Simulation summary

At the GGA-PBEsol level, Ge2STe [Cm] (-1% biaxial strain in the (001) plane) (remark: without LO-TO splitting) shows a highest zone-center phonon of 206 cm⁻¹.

At the r²SCAN level, the 121Sb Mössbauer resonance in orthorhombic LaSbS3 [Pnma, orthorhombic] shows an isomer shift against InSb (Sb) of -6.21 mm/s, a quadrupole coupling (Sb) of 10.85 mm/s, a field gradient Vzz (Sb) of -24.7 ×10²¹ V/m² and a field gradient's asymmetry (Sb) of 0.11.

At the r²SCAN+rVV10 level, FrLi2I3 [P-4m2] shows a formation energy of -1.48 eV per atom.

At the DFT-LDA level, RaPbSeO6 [P312] (remark: doubtful: it includes the strain energy of another functional's geometry) shows a formation energy of -1.60 eV per atom.